Within HISS, a sheet of MnC2O6 (space group R-3) (1 layer) is found to have a net magnetization of 0.33 μB per atom.

Within r²SCAN, ScTi3N5 (space group P-1) is found to have a net magnetization of 0.00 μB per atom.

PdFeZr2 (space group P4/mmm) was studied in r²SCAN, where its net magnetization equals 0.00 μB per atom.

Ta2Ga2CuLa2NaO12 (space group P4_2/n) was studied in r²SCAN, where its net magnetization equals 0.00 μB per atom.

Within r²SCAN, Tc2Ce2Si2C (space group C2/m) is found to have a net magnetization of 0.00 μB per atom.

Within r2SCAN+rVV10, SnNaS2 (space group R-3m) is found to have a net magnetization of 0.00 μB per atom.

Within HSE06, Cu3PaSe4 (space group P-43m) is found to have a net magnetization of 0.00 μB per atom.

Tl3RuO7 (space group Pbam) was studied in r²SCAN, where its net magnetization equals 0.00 μB per atom.

PtAg3Co3Rh (space group P-4m2) was studied in BEEF-vdW, where its net magnetization equals 0.83 μB per atom.

Within r²SCAN, Al3Ti2Zr (space group Cmmm) is found to have a net magnetization of 0.00 μB per atom.

Al4IrCo2 (space group P4/mmm) was studied in r²SCAN (remark: the magnetic order is undecided), where its net magnetization equals 0.00 μB per atom.

Within r²SCAN, La12MgGe5 (space group Immm) is found to have a net magnetization of 0.09 μB per atom.

PbLa3O (space group Pm-3m) was studied in r2SCAN+rVV10, where its net magnetization equals 0.00 μB per atom.

Within r²SCAN, painite (CaAl9ZrO18B) is found to have a net magnetization of 0.00 μB per atom.

beta-NiMn was studied in r²SCAN, where its net magnetization equals 2.40 μB per atom.

TlBr2 (space group Pnna) was studied in optB86b-vdW, where its net magnetization equals 0.00 μB per atom.

TiFe2Pt3 (space group Pmmm) was studied in r²SCAN, where its net magnetization equals 1.02 μB per atom.

Within PBEsol, CoTi (space group Pm-3m) (remark: doubtful) is found to have a net magnetization of 0.37 μB per atom.

Tl2AgCu2F7 (space group I4/mmm) was studied in r²SCAN, where its net magnetization equals 0.00 μB per atom.

beta-Ti3Au (space group Pm-3n) was studied in B3LYP, where its net magnetization equals 0.01 μB per atom.

MoNb2O6 (space group Pbcn) was studied in r²SCAN, where its net magnetization equals 0.00 μB per atom.

Within r²SCAN, Ta2Nd2CaN6 (space group I4/mmm) (remark: 4f moments left out) is found to have a net magnetization of 0.00 μB per atom.

C10H10Cu2O12 (space group P2_1/c) was studied in r2SCAN+rVV10, where its net magnetization equals 0.00 μB per atom.

Am4Ce6O19 (space group Cm) was studied in r²SCAN, where its net magnetization equals 0.76 μB per atom.

Within r2SCAN0, FeBaS2O8 (space group P-3m1) (-0.75% strain applied along the [0001] axis) is found to have a net magnetization of 0.33 μB per atom.

Within r2SCAN+U+rVV10, Ni2Tl3F7 (space group Cmmm) is found to have a net magnetization of 0.00 μB per atom.

γ-FeO2H (space group Cmc2_1) was studied in r2SCAN+U+rVV10, where its net magnetization equals 0.00 μB per atom.

Ba7ScTa16O48 (space group Cm) was studied in B3LYP (remark: the magnetic order is undecided), where its net magnetization equals 0.01 μB per atom.

Within r²SCAN, SrO (space group P6_3/mmc) is found to have a net magnetization of 0.00 μB per atom.

Within HISS, RuMn2C6As6 (space group P-31m) is found to have a net magnetization of 0.67 μB per atom.

Within r²SCAN, Mo2GdLiO8 (space group P2/c) (remark: the magnetic order is undecided) is found to have a net magnetization of 0.00 μB per atom.

HoLaTl2O6 (space group Pc) was studied in r²SCAN (remark: 4f moments left out), where its net magnetization equals 0.00 μB per atom.